Calculations on diamond (carbon) with SCAN yield a G_iso of 558 GPa, an aggregate Young's modulus of 1197 GPa, an effective isotropic Poisson ratio of 0.0724, a C11 of 1137 GPa, a C12 of 131 GPa and a C13 of 131 GPa. Experiment gives it a shear modulus of 535 GPa (diamond, Voigt-Reuss-Hill average), a Young's modulus of 1000 GPa (diamond, 298 K), a Poisson's ratio of 0.07 (diamond, 298 K), a C11 of 1076 GPa (diamond, single crystal, 293 K, ultrasonic) and a C12 of 125 GPa (cubic, single crystal).